According to DFT (r2SCAN), orthorhombic platinum silicide in Pnma, orthorhombic has an electronic DOS at the Fermi energy of 0.22 per eV per atom. At the DFT (r2SCAN) level, Zr₃NbC₄ in Cmmm, orthorhombic shows an electronic DOS at the Fermi energy of 0.21 per eV per atom. At the DFT (r2SCAN) level, HfMnCu4 in F-43m shows an electronic DOS at the Fermi energy of 0.64 per eV per atom. According to DFT (r2SCAN), Remeika phase Sr₃Ir₄Sn₁₃ has an electronic DOS at the Fermi energy of 0.50 per eV per atom. At the DFT (r2SCAN) level, BaPd₃Ag₉ in C2/m, monoclinic shows an electronic DOS at the Fermi energy of 0.29 per eV per atom. According to r2SCAN+rVV10, La₅Bi₃Br in P6₃/mcm, hexagonal has an electronic DOS at the Fermi energy of 0.54 per eV per atom. According to DFT (r2SCAN), ZrTiPt6 in P63/mmc has an electronic DOS at the Fermi energy of 0.13 per eV per atom. At the DFT (r2SCAN) level, AlRhO₄ in I4₁md, tetragonal shows an electronic DOS at the Fermi energy of 0.15 per eV per atom. At the DFT (r2SCAN) level, Ta₃W₂Cr in Cmmm, orthorhombic shows an electronic DOS at the Fermi energy of 0.74 per eV per atom. At the DFT (r2SCAN) level, VAuZn in Cmcm, orthorhombic shows an electronic DOS at the Fermi energy of 0.55 per eV per atom. At the DFT (r2SCAN) level, Nb₂WB₂ in P4/mbm, tetragonal shows an electronic DOS at the Fermi energy of 0.25 per eV per atom. According to DFT (r2SCAN), BaCu₅ZnP₂ in P4/mmm, tetragonal has an electronic DOS at the Fermi energy of 0.21 per eV per atom. At the r2SCAN+U level, Na4TlCu3F12 in Im-3 shows an electronic DOS at the Fermi energy of 0.76 per eV per atom. According to DFT (r2SCAN), NbPd₆Cu in P4/mmm, tetragonal has an electronic DOS at the Fermi energy of 0.68 per eV per atom. At the DFT (r2SCAN) level, La7Mg3Rh2 in Cm shows an electronic DOS at the Fermi energy of 0.88 per eV per atom. At the r2SCAN+rVV10 level, BaAuSe₃ in P2₁/m, monoclinic shows an electronic DOS at the Fermi energy of 0.11 per eV per atom.